Calculated properties

crystal; symmetry; functional; result
MgAu2; Fd-3m; SevenNet-0 (machine-learned potential); volume of the conventional unit cell (24 atoms) 473.4 Å³
SrBeAsH; #156; r2SCAN; "conventional cell volume 65.37 Å³; number of atoms in the cell 4; volume per atom 16.34 Å³"
Nb4Co4Si3Ge; #215; revTPSS; "cell volume 174.8 Å³; number of formula units Z 1; volume per atom 14.56 Å³"
Cr5Fe3; #65; r2SCAN; "volume of the unit cell (16 atoms) 182.2 Å³; volume per atom 11.39 Å³"
KInTe2; #140; r2SCAN+rVV10; "cell volume (Z = 4) 542.4 Å³; volume per atom 33.90 Å³"
Ti3Zr2C2N3; #12; r2SCAN; conventional cell volume (Z = 2) 218.4 Å³
vacancy-ordered double perovskite Cs2WCl6; Fm-3m; PBE; "unit cell volume (Z = 4) 1176 Å³; volume per atom 32.66 Å³"
TaMoS2Se2; #8; PBE+D3(BJ); "conventional cell volume 228.6 Å³; number of formula units Z 2"
C4H2ON3ClF6; P21/c; r2SCAN+D4; "volume of the unit cell (68 atoms) 926.8 Å³; volume per atom 13.63 Å³"
MgMn6Ga6; #191; MACE-MPA-0 (machine-learned potential); "cell volume V 192.5 Å³; number of atoms in the cell 13; volume per atom 14.81 Å³"
TiCo2NiAl2; #38; PBEsol; cell volume (Z = 2) 142.7 Å³
AgScZrTiTe6; #149; r2SCAN; "volume of the unit cell 291.9 Å³; number of atoms in the cell 10"
Mo2Rh; #225; SevenNet-l3i5 (machine-learned potential); "unit cell volume 215.1 Å³; number of formula units Z 4; volume per atom 17.92 Å³"
CaFe2O4-type BaLa2O4; -; r2SCAN+rVV10; cell volume V (28 atoms) 493.4 Å³
CsRb4Br5; I4/mmm; HSE06; "cell volume V 880.7 Å³; number of formula units Z 2"
Sc2Hf2Co3; #166; PBEsol; unit cell volume (hexagonal axes, 21 atoms) 345.9 Å³
Ba2PbZn3O6; #5; PBEsol; "unit cell volume 388.7 Å³; number of atoms in the cell 24"
AgAlSnO4; #82; MACE-MPA-0 (machine-learned potential); unit cell volume (42 atoms) 702.0 Å³
In5N2AsSb2; #8; PET-MAD-S 1.6 (machine-learned potential); "volume of the conventional unit cell 487.2 Å³; number of formula units Z 2"
FrNiH; Cmcm; PBEsol; "unit-cell volume 274.1 Å³; number of atoms in the cell 12; volume per atom 22.84 Å³"
Li4AgInSn2; #166; PET-OMat-S (machine-learned potential); "unit-cell volume (hexagonal axes) 446.6 Å³; number of atoms in the cell 24"
Cs2(PF6)I; R-3m; r2SCAN; unit cell volume (hexagonal axes, Z = 6) 1525 Å³
NaHS; #160; PBEsol; "unit cell volume (hexagonal axes) 149.6 Å³; number of atoms in the cell 9"
Mo3O4F4; #156; r2SCAN+rVV10; "conventional cell volume (Z = 1) 141.2 Å³; volume per atom 12.84 Å³"